First-principles data

monoclinic Al$_{2}$S$_{2}$IBr (Cm, No. 8), +1.2% shear strain between [010] and [100] by HSE06+D3 → mean NN distance 2.310 Å, shortest bond length from S to its first coordination sphere 2.304 Å, maximum distance from S to its first-shell neighbors 2.311 Å
rhombohedral Pd$_{3}$Pb$_{4}$ (R-3m, No. 166), on the lattice of Pd3Sn4 by r2SCAN → mean NN distance 2.715 Å, mean distance between the Pb site and its first-shell neighbors 2.857 Å
rutile SnO2 (P42/mnm), (101) surface, 13.3 Å film by HSE06 → mean NN distance 2.026 Å, film thickness measured between the outermost atomic centers 12.24 Å, shortest interatomic distance 1.959 Å
Ta2RuNiSi2 (R3m), (11-20) surface, 4.1 Å film by r2SCAN → mean NN distance 2.360 Å, film thickness measured between the outermost atomic centers 2.198 Å, shortest interatomic distance 2.307 Å
trigonal ZrTiSnS$_{6}$ (P3m1, No. 156), +2% uniaxial strain along [11-20], other dimensions held by r2SCAN+D3(BJ) → mean NN distance 2.515 Å, shortest bond length from Zr to its first coordination sphere 2.544 Å, maximum distance from Zr to its first-shell neighbors 2.558 Å
hexagonal YPdP (P6$_{3}$/mmc, No. 194), on the lattice of LaPdP by PBEsol → mean NN distance 2.674 Å, mean distance d$_{avg}$ of the 12 nearest atoms from the Y site 3.142 Å
orthorhombic ZrMoGe(010) surface (Pnma, No. 62), 7.1 Å film by r2SCAN → mean NN distance 2.587 Å, film thickness measured between the outermost atomic centers 5.772 Å, shortest interatomic distance 2.456 Å
cubic KH (Pm-3m, No. 221), on the lattice of RbH by HSE06 → mean NN distance 3.113 Å, mean distance d$_{avg}$ of the 8 nearest atoms from the K site 3.113 Å
rhombohedral VB$_{3}$ (R-3m, No. 166), on the lattice of WB3 by r2SCAN → mean NN distance 1.874 Å, mean distance d$_{avg}$ of the 12 nearest atoms from the V site 2.333 Å
monoclinic KInGe$_{2}$O$_{6}$(001) surface (C2/c, No. 15), 10.9 Å film by r2SCAN → mean NN distance 1.871 Å, film thickness measured between the outermost atomic centers 9.415 Å, shortest interatomic distance 1.729 Å
hexagonal VMo$_{3}$N$_{4}$ (P-6m2, No. 187), +3.6% shear strain between [0001] and [1-100] by r2SCAN → mean NN distance 2.087 Å, shortest bond length from Mo to its first coordination sphere 2.090 Å, maximum distance from Mo to its first-shell neighbors 2.281 Å
PtAl3 (Pnma), (010) surface, 11.5 Å film by r2SCAN → mean NN distance 2.494 Å, film thickness measured between the outermost atomic centers 10.01 Å, shortest interatomic distance 2.443 Å
BaAl2O4 (P6322), +2.4% uniaxial strain along [0001], other dimensions held by HSE06 → mean NN distance 1.925 Å, shortest bond length from Ba to its first coordination sphere 2.937 Å, maximum distance from Ba to its first-shell neighbors 3.008 Å
tetragonal Ba$_{2}$VO$_{4}$(001) surface (I4/mmm, No. 139), 6.6 Å film by r2SCAN → mean NN distance 2.154 Å, film thickness measured between the outermost atomic centers 3.731 Å, shortest interatomic distance 1.865 Å
tetragonal ScZr$_{4}$TiGe$_{4}$ (P4/m, No. 83), on the lattice of ScZr4TiSi4 by r2SCAN → mean NN distance 2.665 Å, mean distance d$_{avg}$ of the 9 nearest atoms from the Ge site 2.755 Å
HfNbAg, (100) film, about 8 Å thick, with Cu for the outermost Ag by PBEsol → mean NN distance 2.724 Å, thickness d from the bottommost to the topmost atom 6.471 Å, distance from a substituted site to the nearest host atom in the film 2.652 Å
tetragonal Ru$_{2}$Al$_{3}$ (I4/mmm, No. 139), +1.12% shear strain between [100] and [001] by r2SCAN → mean NN distance 2.533 Å, shortest bond length from Al to its first coordination sphere 2.507 Å, maximum distance from Al to its first-shell neighbors 3.078 Å
tetragonal Ba$_{2}$CoOsO$_{6}$ (I4/mmm, No. 139), on the lattice of Sr2CoOsO6 by PBEsol → mean NN distance 2.081 Å, mean distance d$_{avg}$ of the 12 nearest atoms from the Ba site 2.756 Å
tetragonal TaPt$_{2}$Ni (I4/mmm, No. 139), +3% uniaxial strain along [001], other dimensions held by r2SCAN → mean NN distance 2.728 Å, shortest bond length from Ni to its first coordination sphere 2.728 Å, maximum distance from Ni to its first-shell neighbors 2.785 Å
monoclinic ZnN$_{3}$ (P2$_{1}$/c, No. 14), on the lattice of HgN3 by r2SCAN+D3(BJ) → mean NN distance 1.406 Å, mean distance between the Zn site and its first-shell neighbors 2.094 Å
Cd$_{2}$HgTe$_{3}$, (100)-oriented film, about 14 Å thick ({11-20} on the underlying hexagonal axes), with Se for the outermost Te by PBEsol → mean NN distance 2.700 Å, thickness d from the bottommost to the topmost atom 11.40 Å, distance from a substituted site to the nearest host atom in the film 2.579 Å